Calculated properties

[r2SCAN+U] Co₃AsO₈ (001) [#12], outermost layer half a plane of As, subsurface 3 O: theoretical surface band gap = 1.04 eV
[r²SCAN] ordered GaSb₀.₅P₀.₅ (101) [#122], outermost layer half a plane of Ga, subsurface Sb: theoretical surface band gap = 0.64 eV
[r2SCAN+rVV10] CaBi2F12 [P-1], (001) surface, ending in F over F and BiF: theoretical surface band gap = 3.52 eV
[r2SCAN+rVV10] ordered Hg₀.₁₂₅Cd₀.₈₇₅Te (100) [#216], outermost layer half a plane of Cd, subsurface 4 Te: theoretical surface band gap = 0.86 eV
[r²SCAN] Zn₂Ti₃O₈ (311̄) [#12], outermost layer O, subsurface O and Ti: theoretical surface band gap = 2.72 eV
[r²SCAN] La₃AgSnS₇ (101̄0) [#173], outermost layer half a plane of Ag, subsurface 2 S: theoretical surface band gap = 2.40 eV
[r²SCAN] KNa2CuO2 [I4mm], (110) surface, ending in half a plane of Na over KCuO2: theoretical surface band gap = 0.91 eV
[r²SCAN] Sm₂SCl₄ (100) [#15], outermost layer Cl, subsurface Sm (remark: 4f levels left out): theoretical surface band gap = 3.78 eV
[r²SCAN] Pr₂O₂Te (001) [#139], outermost layer half a plane of Te, subsurface Pr (remark: 4f levels left out): theoretical surface band gap = 2.05 eV
[r²SCAN] K₄P₂S₆·4H₂O (011) [#14], outermost layer H, subsurface O: theoretical surface band gap = 3.32 eV
[r2SCAN+rVV10] La(H₂PO₂)₃·H₂O (011̄) [#2], outermost layer H, subsurface H, 2 H, P and O: theoretical surface band gap = 5.74 eV
[r2SCAN+rVV10] antifluorite K₂Te (111), outermost layer K, subsurface Te: theoretical surface band gap = 2.54 eV
[r²SCAN] Ba2SrBN3 [P4/mmm], (110) surface, ending in Ba2SrBN3 over Ba2SrBN3: theoretical surface band gap = 1.13 eV
[r2SCAN+rVV10] Ba₄WN₄Cl₂ (100) [#11], outermost layer Ba, subsurface N: theoretical surface band gap = 2.35 eV